Calculated properties

Within rev-vdW-DF2, Hf3ZrRh2 (space group P4/mmm) is found to have a unit cell volume of 112.2 Å³ and a number of formula units Z of 1.
Within PBEsol, GaIn2NAs2 (space group Cm) is found to have a unit cell volume (Z = 2) of 257.6 Å³.
Within PBEsol, Fe2Ti2Zr2As3 (space group Amm2) is found to have a unit cell volume of 269.7 Å³ and a number of formula units Z of 2.
Ni3Ta2 (space group P4/nmm) was studied in EAM (force field) (remark: doubtful: it relaxed to a cell whose proportions differ from the given one's by over 8%), where its unit cell volume (Z = 2) equals 132.9 Å³.
Within r2SCAN, BiCa2SrN (space group P4/mmm) is found to have a unit cell volume (Z = 1) of 125.6 Å³.
Within GFN1-xTB (tight binding), TiRu8 (space group I4/mmm) is found to have a unit cell volume of 256.8 Å³ and a number of atoms in the cell of 18.
GeSn2SiO8 (space group Cmm2) was studied in PBEsol, where its unit cell volume equals 248.1 Å³, its number of atoms in the cell equals 24 and its volume per atom equals 10.34 Å³.
Nb2Si (space group I4/mcm) was studied in r2SCAN, where its unit cell volume equals 195.6 Å³ and its number of atoms in the cell equals 12.
Within r2SCAN, NaSc(SO4)2 (space group C2/m) is found to have a unit cell volume (24 atoms) of 313.9 Å³.
Co4B3 (space group C2/c) was studied in PBEsol, where its unit cell volume (28 atoms) equals 226.3 Å³.
RbBa2P5O15 (space group Pc) was studied in r2SCAN, where its unit cell volume (46 atoms) equals 697.4 Å³.
Within r2SCAN+D3(BJ), SnHf2S4Te2 (space group Cm) is found to have a unit cell volume of 488.5 Å³, a number of formula units Z of 2 and a volume per atom of 27.14 Å³.